{"formula": "CaMg30CrO32", "sg": "P4/mmm, No. 123", "xc": "r2SCAN+U", "bulk modulus [GPa]": 164}